- orthorhombic Y₈ON₃ (No. 21): DFT (PBEsol) unit cell volume 476.7 Å³, number of formula units Z 2, volume per atom 19.86 Å³
- trigonal CaGaAlSiN₄ (No. 144): r2SCAN meta-GGA unit-cell volume (Z = 3) 272.9 Å³
- tetragonal Ca₂B₂SiO₇ (No. 113): DFT (PBEsol) cell volume 241.6 Å³, number of atoms in the cell 24
- trigonal germanium monophosphide (GeP) (No. 164): BEEF-vdW (remark: doubtful: it relaxed to a cell whose proportions differ from the given one's by over 8%) volume of the conventional unit cell 96.31 Å³, number of atoms in the cell 4
- orthorhombic ReRh₂Ir (No. 63): r2SCAN meta-GGA unit cell volume (Z = 4) 223.7 Å³, volume per atom 13.98 Å³
- ZrSnS3 (Pnma): rVV10 unit cell volume 490.2 Å³, number of atoms in the cell 20, volume per atom 24.51 Å³
- monoclinic Si₃Ge₂Sn (No. 8): r2SCAN meta-GGA unit cell volume (Z = 2) 277.3 Å³, volume per atom 23.11 Å³
- cubic Au₂TiAl (No. 225): r2SCAN meta-GGA unit-cell volume (16 atoms) 264.3 Å³